Q: What does r2SCAN+rVV10 give for Ba4Se3Br in I4/mmm?
A: The energy above hull is 6 meV/atom, the cohesive energy is 4.60 eV/atom, the states at Fermi level is 0.27 per eV per atom, the unenhanced Sommerfeld coefficient is 5.12 mJ/(mol K²) and the density is 5.05 g/cm³.

Q: What does DFT (r2SCAN) give for Mg8Rh4B in Fd-3m?
A: The vibrational entropy (50 K) is 32 J/(mol K), the vibrational entropy (100 K) is 118 J/(mol K), the vibrational entropy (200 K) is 273 J/(mol K), the vibrational entropy (298 K) is 385 J/(mol K), the vibrational entropy (600 K) is 598 J/(mol K) and the vibrational entropy (1000 K) is 760 J/(mol K).

Task: estimate the PET-OMAD-S (machine-learned potential) result for Ti2MoGa in P4/mmm.
Answer: lowest optical phonon at the zone centre (negative if imaginary) 164.2 cm⁻¹, mean linear thermal expansion coefficient at 300 K 9.311 10⁻⁶/K, mean Grüneisen parameter at 300 K 1.566, heat capacity at constant pressure at 300 K 93.32 J/(mol K) and entropy at 298.15 K 114.16 J/(mol K)

Q: What does DFT (r2SCAN) give for Ca2Rh5InGa2 in P4/mbm?
A: The energy above hull is 23 meV/atom, the cohesive energy is 4.57 eV/atom, the states at Fermi level is 0.39 per eV per atom, the unenhanced Sommerfeld coefficient is 9.1 mJ/(mol K²) and the density is 8.24 g/cm³.

Q: What does DFT (r2SCAN) give for Rh3Bi2As in Cmc21?
A: The energy above hull is 38 meV/atom, the cohesive energy is 4.29 eV/atom, the states at Fermi level is 0.51 per eV per atom, the unenhanced Sommerfeld coefficient is 7.20 mJ/(mol K²), the density is 11.61 g/cm³ and the formation energy with spin-orbit coupling is -0.287 eV/atom.

Task: estimate the DFT (r2SCAN) result for WNiB in Pnma.
Answer: energy above hull 14 meV/atom, cohesive energy 6.64 eV/atom, states at Fermi level 0.55 per eV per atom, unenhanced Sommerfeld coefficient 3.90 mJ/(mol K²), density 13.72 g/cm³ and formation energy with spin-orbit coupling -0.356 eV/atom

Task: estimate the DFT (r2SCAN) result for CaYAuZn in P4mm.
Answer: energy above hull 50 meV/atom, cohesive energy 3.38 eV/atom, states at Fermi level 0.57 per eV per atom, unenhanced Sommerfeld coefficient 5.36 mJ/(mol K²), density 6.93 g/cm³ and formation energy with spin-orbit coupling -0.614 eV/atom

Q: What does PBEsol+DMFT give for B20 MnSi in P213 (+1% biaxial strain in the (110) plane)?
A: The electronic heat capacity coefficient γ is 11.694 mJ/(mol K²).
Measurements on unstrained MnSi (P213) find a Sommerfeld coefficient of 36.4 mJ/(mol K²) (heat capacity).

Q: What does DFT (r2SCAN) give for CoPt in Pmma?
A: The energy above hull is 4 meV/atom, the cohesive energy is 5.34 eV/atom, the states at Fermi level is 0.66 per eV per atom, the unenhanced Sommerfeld coefficient is 3.14 mJ/(mol K²), the density is 15.79 g/cm³ and the formation energy with spin-orbit coupling is -0.123 eV/atom.
As measured, CoPt (P4/mmm) has a formation enthalpy of -26.8 kJ/mol (ordered). As measured, CoPt (P4/mmm) has a density of 15.5 g/cm³ (equiatomic permanent-magnet alloy).

Q: What does PBEsol+DMFT give for perovskite GdTiO3?
A: The electronic heat capacity coefficient γ is 23.105 mJ/(mol K²).

Task: estimate the DFT (r2SCAN) result for Mg8RuZn2 in C2/m.
Answer: energy above hull 74 meV/atom, cohesive energy 2.11 eV/atom, states at Fermi level 0.44 per eV per atom, unenhanced Sommerfeld coefficient 11.3 mJ/(mol K²) and density 3.37 g/cm³

Task: estimate the PBEsol+DMFT result for a two-dimensional structure of V2Te3 in C2/m (1L).
Answer: electronic heat capacity coefficient γ 11.875 mJ/(mol K²)

Task: estimate the PBEsol+DMFT result for ZrTi2C3 in I4/mmm.
Answer: electronic heat capacity coefficient γ 1.698 mJ/(mol K²)

Q: What does PET-OMAD-S (machine-learned potential) give for MgCdSSe in Pmm2?
A: The lowest optical phonon at the zone centre (negative if imaginary) is 59.47 cm⁻¹, the mean linear thermal expansion coefficient at 300 K is 4.313 10⁻⁶/K, the mean Grüneisen parameter at 300 K is 0.451, the heat capacity at constant pressure at 300 K is 92.60 J/(mol K) and the entropy at 298.15 K is 141.04 J/(mol K).

Q: What does DFT (r2SCAN) give for Zn5Ga2Al4 in C2/m?
A: The energy above hull is 88 meV/atom, the cohesive energy is 2.40 eV/atom, the states at Fermi level is 0.31 per eV per atom, the unenhanced Sommerfeld coefficient is 8.0 mJ/(mol K²) and the density is 5.14 g/cm³.

Q: What does DFT (r2SCAN) give for LaIrSn5 in P4/mmm?
A: The energy above hull is 112 meV/atom, the cohesive energy is 4.28 eV/atom, the states at Fermi level is 0.51 per eV per atom, the unenhanced Sommerfeld coefficient is 8.47 mJ/(mol K²), the density is 8.83 g/cm³ and the formation energy with spin-orbit coupling is -0.362 eV/atom.